Calculated properties

orthorhombic Ag4Sr3Ge4 in Immm by r2SCAN → magnetic moment per formula unit 0.00 μB